With r2SCAN meta-GGA, we obtain for Ag2NbO2(PO4) (space group C2/m) a cell volume V (Z = 4) of 533.2 Å³. Calculations on Fe3Al2Si (space group P-3m1) with r2SCAN meta-GGA yield a volume of the unit cell (Z = 1) of 67.14 Å³. With r2SCAN meta-GGA, we obtain for Li₄CoSn₂S₇ (lithium cobalt tin sulfide) (space group #5) a volume of the conventional unit cell of 600.6 Å³ and a number of atoms in the cell of 28. Calculations on K₂AgSbS₄ (space group #70) with DFT (PBE) yield a conventional cell volume of 1940 Å³, a number of atoms in the cell of 64 and a volume per atom of 30.32 Å³. With r2SCAN+rVV10, we obtain for K₃AlBi₂ intermetallic (space group #72) a unit-cell volume (Z = 4) of 937.9 Å³. With AM05, we obtain for ScNbC2 (space group R-3m) a unit cell volume (hexagonal axes) of 137.4 Å³ and a number of atoms in the cell of 12. With CHGNet 0.3.0 (machine-learned potential), we obtain for D019 Mg₃Al a unit cell volume of 166.5 Å³, a number of formula units Z of 2 and a volume per atom of 20.82 Å³. Calculations on pyrochlore scandium disilicate with HSE06 hybrid DFT yield a unit cell volume (Z = 8) of 796.4 Å³ and a volume per atom of 9.050 Å³. With r2SCAN meta-GGA, we obtain for Ag₂PdO₃ (silver palladium oxide) (space group #12) a unit cell volume (24 atoms) of 313.2 Å³. With r2SCAN+rVV10, we obtain for SnBi intermetallic (space group #194) a volume of the conventional unit cell of 297.9 Å³, a number of atoms in the cell of 8 and a volume per atom of 37.24 Å³. Calculations on Co(ClO4)2 (space group R-3) with r2SCAN+rVV10 yield a volume of the conventional unit cell (hexagonal axes, 33 atoms) of 413.2 Å³ and a volume per atom of 12.52 Å³. With r2SCAN+rVV10, we obtain for KNa2Sb (space group Fm-3m) a unit cell volume of 451.0 Å³ and a number of atoms in the cell of 16. Calculations on Ca₂YbCu₂O₄Cl₂ (space group #139) with r2SCAN meta-GGA yield a volume of the unit cell of 316.4 Å³ and a number of formula units Z of 2. Calculations on Ba₃Bi₄O₁₂ (barium bismuth oxide) (space group #229) with DFT (PBEsol) yield a unit-cell volume (38 atoms) of 623.2 Å³. Calculations on frankdicksonite (barium fluoride) with DFT (PBEsol) yield a cell volume V of 234.4 Å³ and a number of atoms in the cell of 12. Calculations on Ta₄AlC₃ MAX phase with vdW-DF2 yield a unit cell volume of 215.7 Å³ and a number of atoms in the cell of 16. With HSE06 hybrid DFT, we obtain for Ba₂VO₄ (barium vanadium oxide) (space group #139) a unit cell volume of 210.6 Å³ and a number of formula units Z of 2. With r2SCAN meta-GGA, we obtain for Hf2ZnN (space group P63/mmc) a volume of the unit cell of 124.0 Å³, a number of atoms in the cell of 8 and a volume per atom of 15.50 Å³. Calculations on PdNi₃GeSi₃ (space group #146) with DFT (PBEsol) yield a cell volume (hexagonal axes) of 295.0 Å³ and a number of formula units Z of 3. Calculations on Sc₄Mo₂AsTe (space group #65) with SG4 yield a unit cell volume (16 atoms) of 324.4 Å³ and a volume per atom of 20.28 Å³. With Stillinger-Weber (force field), we obtain for CdHg₂Te₃ (cadmium mercury telluride) (space group #44) a cell volume (12 atoms) of 405.5 Å³. With DFT (PBEsol), we obtain for LaAgPb intermetallic (space group #186) a cell volume (6 atoms) of 158.8 Å³. With HSE06 hybrid DFT, we obtain for CsTlCu₂Br₃Cl (space group #1) (remark: doubtful: it relaxed to a cell whose proportions differ from the given one's by over 8%) a unit cell volume of 293.5 Å³ and a number of atoms in the cell of 8. With r2SCAN+rVV10, we obtain for CsK₂ScCl₆ (cesium potassium scandium chloride) (space group #146) a cell volume V (hexagonal axes) of 991.2 Å³, a number of atoms in the cell of 30 and a volume per atom of 33.04 Å³. With PET-OMat-S (machine-learned potential), we obtain for Ga₂Al₅As₄Sb₃ (space group #160) a volume of the conventional unit cell (hexagonal axes) of 1106 Å³ and a number of atoms in the cell of 42. With DFT (PBEsol), we obtain for ZnSc₂Se₄ (zinc scandium selenide) (space group #227) a unit cell volume (56 atoms) of 1298 Å³. Calculations on rhombohedral Bi (space group R-3m) with BEEF-vdW yield a unit cell volume (hexagonal axes, 6 atoms) of 233.1 Å³ and a volume per atom of 38.85 Å³. With DFT (PBEsol), we obtain for PbSiP₂ (space group #122) a unit cell volume (Z = 4) of 348.5 Å³. With r2SCAN meta-GGA, we obtain for Hf2Se3 (space group Fddd) a cell volume of 1798 Å³, a number of formula units Z of 16 and a volume per atom of 22.47 Å³. Calculations on AgRbBi₂S₄ (silver rubidium bismuth sulfide) (space group #5) with r2SCAN meta-GGA yield a unit-cell volume (16 atoms) of 488.1 Å³. With HSE06 hybrid DFT, we obtain for Ga₂Se₃S₂ (space group #8) a volume of the conventional unit cell of 341.5 Å³ and a number of atoms in the cell of 14. With r2SCAN meta-GGA, we obtain for ScHfCoRu intermetallic (space group #99) a cell volume V of 64.76 Å³ and a number of atoms in the cell of 4.